First-principles data

Crystal	Space group	Case	Method	Isomer shift against InSb (Sb) [mm/s]	Quadrupole coupling (Sb) [mm/s]	Field gradient Vzz (Sb) [×10²¹ V/m²]	Field gradient's asymmetry (Sb)
Mn5Co6Sb	Immm, #71	Sb-121 Moessbauer spectrometry	r2SCAN	3.71	0.70	-1.59	0.23